First-principles data

Within PBEsol, Ba2SrSb2 (No. 164) is found to have a lowest optical phonon frequency at Γ (imaginary shown as negative) of 58.94 cm^-1.
BeZn4Se2Te3 (No. 8) was studied in PBEsol, where its lowest optical phonon frequency at Γ (imaginary shown as negative) equals 46.61 cm^-1.
Within PBEsol, Al4AsS3 (I4/mmm) (+1.2% uniaxial strain along [001]) is found to have a lowest optical phonon frequency at Γ (imaginary shown as negative) of 94.08 cm^-1.
Fe6AlGe (No. 123) was studied in PET-OMat-S (machine-learned potential), where its lowest optical phonon frequency at Γ (imaginary shown as negative) equals 150.2 cm^-1.
Mg5ZnTe6 (P-31m) (+2% uniaxial strain along [0001], other dimensions held) was studied in PET-MAD-S 1.6 (machine-learned potential), where its lowest optical phonon frequency at Γ (imaginary shown as negative) equals 31.27 cm^-1.
Within PBEsol, AuRhCu2 (No. 123) is found to have a lowest optical phonon frequency at Γ (imaginary shown as negative) of 92.49 cm^-1.
Within r2SCAN, Sc4PAs3 (No. 65) is found to have a lowest optical phonon frequency at Γ (imaginary shown as negative) of 119.2 cm^-1.
Within PBEsol, MgZr6Al (No. 123) is found to have a lowest optical phonon frequency at Γ (imaginary shown as negative) of 112.6 cm^-1.